Calculated properties

Formula; Space group; System; Theory; Remark; Result
W3Mn2C; P4132; double counting: fixed, bands: r2scan, kelvin: 600; r2SCAN+DMFT at 600 K with a fixed double counting; -; proportion of states on the magnetic ions at the poorer edge of the DMFT band gap, defined as 0 if the gap is absent or set by a broad band 0.00 %
SrZn2PbTeSe3; Pm; -; DFT-PBEsol; -; enthalpy of formation -0.81 eV per atom
NpCuPO; P4/nmm; -; DFT (r2SCAN); -; "CIELAB lightness L* 69; a* (CIELAB colour) 1; b* 9; chroma in the CIE L*a*b* colour space 9"
LaCuTeS; P21/c; Te on S's site, in the growth that favours it most; r2SCAN with HSE06 band edges; -; formation energy with the Fermi level at midgap 0.61 eV
Mn4ZnInC2; P-6m2; -; DFT (r2SCAN); -; "logarithmic volume derivative of the magnetic moment 0.68; bulk modulus (K) 139 GPa"
K2AgSb3O9; Pn-3; Sr_{Ag}; hybrid DFT (HSE06); -; "(+1/0) thermodynamic transition level above the valence band edge 2.86 eV; (+1/0) thermodynamic transition level below the conduction band edge 0.05 eV"
SnPb3SSe3; I4mm; -; BLYP; -; "hole effective mass (harmonic mean over directions) 0.278 m₀; median of the energy distribution of optical transitions 2.517 eV"
AgCuS; Cmcm; electrons; r2SCAN with spin–orbit coupling; The undoped crystal's own electrons and holes change the coefficient by 10 μV/K or more up to 10¹⁹ per cm³ at 600 K and up to 10¹⁹ at 900 K, and the second set's often at heavier doping and lower temperature too. Those values hang on the gap, and on giving electrons and holes the same relaxation time. r2SCAN usually makes a gap too narrow. HSE06 gives these bands a gap of 1.03 eV; "900 K Seebeck coefficient when doped to 1e+19 carriers per cubic centimeter -228 μV/K; 900 K Seebeck coefficient when doped to 1e+20 carriers per cubic centimeter -310 μV/K; 900 K Seebeck coefficient when doped to 1e+21 carriers per cubic centimeter -133 μV/K"
PdSO4; C2/c; Cl_{O}, site 8f at 0.01 0.22 0.09; r2SCAN with HSE06 band edges; -; "number of unpaired electrons in the +1 charge state 0.00; number of unpaired electrons in the 0 charge state 1; number of unpaired electrons in the -1 charge state 0.00"
Sc2SbI2; R-3m; -; r2SCAN+D4; -; "shear elastic modulus 15 GPa; Young's modulus 37 GPa"
ScMgIn6; P4/mmm; -; DFT (r2SCAN); -; electronic density of states at the Fermi level N(EF) 0.53 per eV per atom
Zr6PdPt; I4/mmm; -; DFT (r2SCAN); -; "reflectivity (450 nm) 55 %; reflectivity (550 nm) 63 %; reflectivity (633 nm) 66 %; reflectivity (650 nm) 67 %"
Pt(111)–BaO-ended BaZrO3(001) (cubic perovskite type) interface; -; -; r2SCAN+rVV10; this method failed a lab check: a work of adhesion's change between two substrates; "W_sep 0.98 J/m^2; work of adhesion Wad (at most 2γ_metal) 0.98 J/m^2; equilibrium contact angle 122 degrees"
BaAl2O(BO3)2; R32; interstitial H, in the growth that favours it most; r2SCAN with HSE06 band edges; -; "formation energy E_f of the defect with charge +1 for a Fermi level at the top of the valence band -2.21 eV; formation energy E_f of the defect with charge -1 for a Fermi level at the top of the valence band 5.54 eV"
(1 0 0)-oriented TlInF3 surface; I4/mmm; 8.6 Å film; hybrid DFT (HSE06); -; E_vac − E_VBM 6.15 eV
Zn2Ta2O7; C2/c; conduction electrons; r2SCAN with spin–orbit coupling; -; "900 K Seebeck coefficient when doped to 1e+18 carriers per cubic centimeter -728 μV/K; 900 K Seebeck coefficient when doped to 1e+19 carriers per cubic centimeter -530 μV/K; 900 K Seebeck coefficient when doped to 1e+20 carriers per cubic centimeter -333 μV/K; 900 K Seebeck coefficient when doped to 1e+21 carriers per cubic centimeter -143 μV/K"